crystal  space group  case  functional  result
ScCu2O4  C2/c  -  r²SCAN, quasi-harmonic to first order, at constant pressure, with the electrons' part, if any  heat capacity at constant pressure at 300 K by r2SCAN 134.4 J/(mol K)
(100) RuCoYGe2 surface  I-4m2  4.0-Å-thick slab  PBEsol+DMFT  electronic heat capacity coefficient γ 23.850 mJ/(mol K²)